Compound	Space group	Theory	Resistivity times mean free path along worst axis [×10⁻¹⁶ Ω m²]
Li2Mg2NiIrSn2	P-4m2, no. 115	r2SCAN meta-GGA	15.7